TiTlCsO3 [Cmcm, orthorhombic] was studied in r²SCAN, where its ΔE_hull equals 2 meV/atom, its cohesive energy per atom equals 5.01 eV atom⁻¹, its ρ equals 5.92 g/cc and its formation energy per atom including spin-orbit coupling equals -2.325 eV atom⁻¹.
Within r2SCAN+rVV10, Bi2AcNa3Te6 [C2/m, monoclinic] is found to have a ΔE_hull of 8 meV/atom, a cohesive energy per atom of 3.25 eV atom⁻¹, a ρ of 6.08 g/cc and a formation energy per atom including spin-orbit coupling of -0.925 eV atom⁻¹.
Within r²SCAN, Cu3AsO6 [P-1, triclinic] is found to have a ΔE_hull of 75 meV/atom, a cohesive energy per atom of 4.02 eV atom⁻¹ and a ρ of 5.92 g/cc.
Within r2SCAN+rVV10, In2YbSe4 [Cccm, orthorhombic] is found to have a ΔE_hull of 40 meV/atom, a cohesive energy per atom of 3.72 eV atom⁻¹, a ρ of 6.38 g/cc and a formation energy per atom including spin-orbit coupling of -1.088 eV atom⁻¹.
Within r²SCAN, Hg2SrCs3F9 [P-3m1, trigonal] is found to have a ΔE_hull of 16 meV/atom, a cohesive energy per atom of 3.54 eV atom⁻¹, a ρ of 5.85 g/cc and a formation energy per atom including spin-orbit coupling of -2.684 eV atom⁻¹.
Within r²SCAN, La7Sr [Immm, orthorhombic] is found to have a ΔE_hull of 34 meV/atom, a cohesive energy per atom of 3.63 eV atom⁻¹ and a ρ of 5.40 g/cc.
Pb4AuCs3 [Pmmn, orthorhombic] was studied in r²SCAN, where its ΔE_hull equals 0.0 meV/atom, its cohesive energy per atom equals 2.49 eV atom⁻¹, its ρ equals 6.47 g/cc and its formation energy per atom including spin-orbit coupling equals -0.413 eV atom⁻¹.
Tl6At5Br [C2/m] was studied in r2SCAN+rVV10, where its ΔE_hull equals 24 meV/atom, its ρ equals 7.68 g/cc and its formation energy per atom including spin-orbit coupling equals -0.492 eV atom⁻¹.